NbNi4Zn3 (space group R-3m) by r2SCAN meta-GGA → elastic shear modulus 36.6 GPa, E-modulus 103 GPa, Poisson coefficient 0.40, calculated density 8.83 g/cm³, bulk modulus under hydrostatic loading 177 GPa, elastic anisotropy index Aᵁ 27
Zr₂Pd₂InSb (space group I-42d), hole transport by HSE06+SOC → peak thermoelectric power factor per relaxation time at 300 K 13 ×10¹⁰ W/(m K² s), peak thermoelectric power factor per relaxation time at 600 K 35 ×10¹⁰ W/(m K² s), peak thermoelectric power factor per relaxation time at 900 K 51 ×10¹⁰ W/(m K² s)
Y₄AuTeS₂ (space group P2/m) by r2SCAN meta-GGA → interband imaginary permittivity ε″ at 3 eV 4.3, interband imaginary permittivity ε″ at 5 eV 6.2
CaTa2O3(PO4)2 (space group C2/c) by r2SCAN meta-GGA → cell volume per atom 13 Å3/atom
luzonite-type Ga₃AlAs₄, As_Al center by DD-RSH-CAM → ε(2+/+) − Ev 0.71 eV, Ec − ε(2+/+) 1.13 eV, ε(+/0) − Ev 1.11 eV, Ec − ε(+/0) 0.73 eV
P2O5 (space group Fdd2) by r2SCAN meta-GGA (remark: signs depend on the cell's orientation) → second-order non-linear optical coefficient d33 0.42 pm/V, second-order non-linear optical coefficient d31 0.39 pm/V, second-order non-linear optical coefficient d32 0.32 pm/V
Tl₂CN₂ (space group P-1) by r²SCAN+rVV10 → elastic modulus c45 -2.0 GPa, elastic modulus c46 1.1 GPa, elastic modulus c56 1.3 GPa
RbAg2PS4 (space group I-42m) by r²SCAN+rVV10 → mean Bader charge on rubidium atoms 0.81 e, mean Bader charge on silver atoms 0.44 e, mean Bader charge on phosphorus atoms 1.55 e, mean Bader charge on sulfur atoms -0.81 e
Cu₁₂Sb₄S₁₃ tetrahedrite by rev-vdW-DF2 → net spin moment 0.0 μ_B/atom
Cr₂Fe₂₁B₆ (space group Fm-3m) by r2SCAN meta-GGA → net magnetization 1.70 T, spin polarization at the Fermi level -19 %
orthorhombic MgSiN₂ (space group Pna2₁), Niᵢ center by r2SCAN meta-GGA → binding energy for single-Ni insertion -4.80 eV, ΔV_rel(Ni_i) 13.3 Å^3, net cell magnetic moment change ΔM for one added Ni atom 0.00 μ_B
TlPb2PuCl8 (space group Pmmm) by r²SCAN+rVV10 → energy above the ground-state hull 53 meV per atom, E_coh per atom 3.63 eV per atom, calculated density 5.60 g/cm³, ΔHf (incl. SOC) -1.653 eV per atom
CaNiCuP2 (space group P4/nmm) by r²SCAN with the coupling to phonons → γ (r2SCAN) 3.52 mJ/(mol K²)
BaGe₂P₂ (space group P4₂mc) by HSE06+SOC → Seebeck coefficient at zero doping and T = 900 K -85 μV K⁻¹
R-3c Ga₂O₃(01-12)/C2/c BiVO₄(010) by r²SCAN+rVV10 → work of separation (WoS) 1.84 J m⁻², minimum distance across the interface d_min 1.96 Å, interface dipole potential -0.673 eV
Ni₁₁Ge₂O₁₆ (space group P-1) by r²SCAN+U → cell volume per atom 10 Å3/atom